Computed values

AsAl2BN4 [Pm]; PBE; density 4.141 g cm⁻³; avg. NN distance rNN 1.767 Å; a 5.192 Å; lattice parameter b 2.891 Å; length of lattice vector c 5.228 Å; lattice angle β of the conventional cell 90.50 deg
Li2MgSiO4 [Pc]; PBEsol; calculated electronic band gap 4.95 eV
intermetallic Mn2CuGa [P4/mmm, no. 123]; r2SCAN; density 7.36 g cm⁻³; D(EF) 0.43 per eV per atom
BiTaNF5 [P21/m]; HSE06; calculated Eg (direct) 4.13 eV; calculated fundamental gap including spin–orbit effects 3.65 eV